DFT results

Formula & Space group & Case & Functional & Bulk modulus [GPa] & observed \\
\hline
triclinic WCuO₄ & - & - & optB86b-vdW & 110 & bulk modulus = 139 GPa \\
Sc₈BiS₄ & I4/m, No. 87 & - & DFT (r2SCAN) & 81 & - \\
Ho₂SeS₂ & C2/c, No. 15 & - & r2SCAN+rVV10 & 77 & - \\
C₂₀H₃₆NiS₈ & P-1, No. 2 & - & r2SCAN+rVV10 & 10 & - \\
YKO₂ & P6₃/mmc, No. 194 & under an applied pressure of 10 GPa & PET-MAD-S 1.6 (machine-learned potential) & 120 & - \\
V5Pb & Cmmm & - & DFT-PBEsol & 173 & - \\
Zr4Co3Ni & Im-3m & - & DFT (r2SCAN) & 137 & - \\
CrMg₃N₄ & Pmn2₁, No. 31 & - & DFT (r2SCAN) & 135 & - \\
RuKF₆ & R-3, No. 148 & - & PET-OMat-S (machine-learned potential) & 15 & - \\
Co₂FeLu₂ & Immm, No. 71 & - & DFT (r2SCAN) & 106 & - \\
W2C & Pnnm & - & DFT (r2SCAN) & 352 & - \\
LiYPtSi & F-43m & - & PET-OMat-S+D3(BJ) (machine-learned potential) & 120 & - \\
L21 InTiCu₂ & - & - & DFT (r2SCAN) & 135 & - \\
RuAgSr₂O₆ & R3, No. 146 & - & DFT (r2SCAN) & 102 & - \\
AgPd₂Sb & P4/mmm, No. 123 & - & MACE-MPA-0 (machine-learned potential) & 110 & - \\
Ca5Al2Si2N8 & Pbcn & - & DFT (r2SCAN) & 137 & - \\